DFT results

SnNi5Te2 (I4/mmm); DFT (PBE); net magnetic moment 0.00 μB/formula unit
Y2NBr2 (P-3m1); r2SCAN+rVV10; net magnetic moment 0.00 μB/formula unit
Ta2SrNa2O7 (I4/mmm); r2SCANh; net magnetic moment 0.00 μB/formula unit
Fe3Mo2Si (P63/mmc); r2SCAN meta-GGA; net magnetic moment 7.4 μB/formula unit
FeCrAs2 (Pmc21); SCAN (remark: another spin order may be lower); net magnetic moment 3.74 μB/formula unit
AlInF4 (C2221); DFT (PBE); net magnetic moment 0.00 μB/formula unit
triclinic CaGe2O5; r2SCAN meta-GGA; net magnetic moment 0.00 μB/formula unit
CuSc3Si3 (C2/m); r2SCAN meta-GGA; net magnetic moment 0.00 μB/formula unit
Mn2Sc2C3 (C2/m); r2SCAN meta-GGA; net magnetic moment 0.00 μB/formula unit
BiBa4P2 (I-42d); r2SCAN+rVV10; net magnetic moment 0.54 μB/formula unit
MoFeF6 (R-3); r2SCAN+U; net magnetic moment 2.0 μB/formula unit
Al7LiO2N6 (Pbam); r2SCAN meta-GGA; net magnetic moment 0.00 μB/formula unit
NiPt3Fe2 (C2/m); PBEsol+SOC (remark: another spin order may be lower); net magnetic moment 7.91 μB/formula unit
Mn2Sc2N3Cl3 (P-6m2); revPBE (remark: another spin order may be lower); net magnetic moment 6.89 μB/formula unit
Ga5Tl3O12 (Ia-3d); r2SCAN meta-GGA; net magnetic moment 0.00 μB/formula unit
NaInCl3 (P-31m); r2SCAN+rVV10; net magnetic moment 0.00 μB/formula unit
Nb2Os2Mg3K7O12F9 (P4/nmm); r2SCAN+rVV10; net magnetic moment 0.00 μB/formula unit
CrMn2Tl3Te6 (C2/m); r2SCAN+rVV10; net magnetic moment 11.41 μB/formula unit
MoVF6 (R-3); DFT (PBEsol); net magnetic moment 5.00 μB/formula unit
Sn4In4Ba (I4/mmm); r2SCAN+rVV10; net magnetic moment 0.00 μB/formula unit
TlCu2(SeO3)2 (P-1); r2SCAN meta-GGA; net magnetic moment 1.00 μB/formula unit
Zr2Y2N3 (R-3m); r2SCAN meta-GGA; net magnetic moment 0.00 μB/formula unit
DyCoGa4Si (P4/mmm); r2SCAN meta-GGA (remark: 4f moments left out); net magnetic moment 0.00 μB/formula unit
RbBrF2 (R-3m); r2SCAN+rVV10; net magnetic moment 0.00 μB/formula unit